Crystal  Space group  Method  Remark  Result
Ba7Bi2AsO2  I4/mmm  r2SCAN+rVV10  -  E_hull 51 meV per atom; E_coh 4.18 eV per atom; Fermi-level density of states 0.38 per eV per atom; unenhanced Sommerfeld coefficient γ 10.8 mJ/(mol K²); mass per unit volume 6.12 g cm⁻³; formation energy per atom including spin-orbit coupling -1.716 eV per atom
YCu3S3  R-3  r²SCAN  -  isochoric molar heat capacity at 50 K 55.3 J/(mol K); isochoric molar heat capacity at 100 K 107.1 J/(mol K); isochoric molar heat capacity at 200 K 149.8 J/(mol K); isochoric molar heat capacity at 298 K 162.4 J/(mol K); isochoric molar heat capacity at 600 K 171.5 J/(mol K); isochoric molar heat capacity at 1000 K 173.6 J/(mol K)
Hf2ZrMoC4  Pmmm  PBEsol+DMFT  -  electronic specific-heat coefficient γ 8.200 mJ/(mol K²)
YCo2Si2  I4/mmm  r²SCAN  -  E_hull 0.0 meV per atom; E_coh 5.34 eV per atom; Fermi-level density of states 0.42 per eV per atom; unenhanced Sommerfeld coefficient γ 5.00 mJ/(mol K²); mass per unit volume 6.05 g cm⁻³
Y2Ir2Cu  Immm  r²SCAN  -  E_hull 0.0 meV per atom; E_coh 5.99 eV per atom; Fermi-level density of states 0.56 per eV per atom; unenhanced Sommerfeld coefficient γ 6.55 mJ/(mol K²); mass per unit volume 10.66 g cm⁻³; formation energy per atom including spin-orbit coupling -0.704 eV per atom
AuPb2 (Au → Fe substitution at 2 of 8 Au sites)  -  r²SCAN  it fails the test of stability  ΔV/V on formation from the elements -2.29 %; formation energy 0.0273 eV/atom; energy above the convex hull of competing phases 0.0895 eV/atom
Sr3Rh4Si4  I-43m  r²SCAN  -  E_hull 43 meV per atom; E_coh 5.03 eV per atom; Fermi-level density of states 0.39 per eV per atom; unenhanced Sommerfeld coefficient γ 10.0 mJ/(mol K²); mass per unit volume 6.04 g cm⁻³
amorphous Al2O3–Y2O3–TiO2 (66.7 mol% Al2O3, 13.5 mol% Y2O3, 19.8 mol% TiO2)  -  r2SCAN+rVV10  a learned potential made the glass  vibrational entropy at 300 K 1.76 k_B per atom; zero-point energy 84.7 meV per atom